DFT (r2SCAN) gives Ti5NbSn2 (I4/mmm, #139) a small-sphere absorption in water over the 400–700 nm range of 15 μm²/μm³ and a small-sphere absorption in water over the 700–1350 nm range of 4.7 μm²/μm³. DFT (r2SCAN) gives Sc5Cu2Te (I4/mcm, #140) a small-sphere absorption in water over the 400–700 nm range of 21 μm²/μm³ and a small-sphere absorption in water over the 700–1350 nm range of 6.6 μm²/μm³.